Calculated properties

With DFT-HSE06, we obtain for Y₃MnO₆ (Cmc2₁, no. 36) a theoretical least direct gap of 2.95 eV. With DFT-r2SCAN, we obtain for Y3InS6 (Cmc21) a theoretical least direct gap of 2.60 eV. With r2SCAN+rVV10, we obtain for Fr₂AgI₅ (Fmmm, no. 69) a theoretical least direct gap of 1.40 eV, a theoretical band gap with spin-orbit coupling of 1.34 eV and a theoretical least direct gap with spin-orbit coupling of 1.37 eV. With r2SCAN+rVV10, we obtain for AlPSe₂S₂ (P222, no. 16) a theoretical least direct gap of 2.13 eV. Calculations on CaBi2ZrO6 (R3) with DFT-HSE06 yield a theoretical least direct gap of 4.40 eV, a theoretical band gap with spin-orbit coupling of 3.71 eV and a theoretical least direct gap with spin-orbit coupling of 3.77 eV. Calculations on SrThNb₂O₈ (I4̄, no. 82) with DFT-HSE06 yield a theoretical least direct gap of 5.65 eV, a theoretical band gap with spin-orbit coupling of 5.58 eV and a theoretical least direct gap with spin-orbit coupling of 5.64 eV. With DFT-r2SCAN, we obtain for Nb₃Sb₃O₁₃ (Cm, no. 8) a theoretical least direct gap of 3.20 eV and a theoretical band gap with spin-orbit coupling of 3.14 eV. With DFT-HSE06, we obtain for NaDy(SO₄)₂·H₂O (P3₁21, no. 152) (remark: 4f levels left out) a theoretical least direct gap of 7.87 eV. With DFT-HSE06, we obtain for Rb₂GeSe₃ (C2/m, no. 12) a theoretical least direct gap of 2.56 eV. With r2SCANh, we obtain for α-BeCl₂ (Ibam, no. 72) a theoretical least direct gap of 8.22 eV. With DFT-r2SCAN, we obtain for Na2YPuO6 (R3) a theoretical least direct gap of 2.21 eV and a theoretical band gap with spin-orbit coupling of 1.71 eV. Calculations on FeGa₂Se₄ (P4̄2m, no. 111) with DFT-HSE06 yield a theoretical least direct gap of 2.09 eV.